First-principles data

Within DFT-r2SCAN, orthorhombic Y2Ni2Al in #71 is found to have a compression modulus of 96 GPa.
In experiments on FeCO3 (R-3c), the bulk modulus is 117 GPa. Within LAK, under hydrostatic pressure, siderite (iron carbonate) is found to have a compression modulus of 116 GPa.
Within DFT-r2SCAN, monoclinic Ag8Au2Sn in #12 is found to have a compression modulus of 104 GPa.
Within DFT-r2SCAN, cubic KBa3Sr4Ir4Ta4O24 in #215 is found to have a compression modulus of 195 GPa.
Within DFT-r2SCAN, cubic perovskite thallium manganese chloride is found to have a compression modulus of 39 GPa.
Within r²SCAN+rVV10, monoclinic Y4Te3S4 in #12 is found to have a compression modulus of 57 GPa.
tetragonal SrAcBi6 in #123 was studied in r²SCAN+rVV10, where its compression modulus equals 52 GPa.
Within DFT-r2SCAN, V5PdSb3 in P63/mcm is found to have a compression modulus of 88 GPa.
trigonal Sr3Fe2ScO9 in #164 was studied in r²SCAN+U, where its compression modulus equals 152 GPa.
rhombohedral Zr6MoCl12 in #148 was studied in DFT-r2SCAN, where its compression modulus equals 21 GPa.
rhombohedral LaTiN2 in #166 was studied in DFT-r2SCAN, where its compression modulus equals 190 GPa.
tetragonal iron(III) tantalate in #109 was studied in r²SCAN+U, where its compression modulus equals 222 GPa.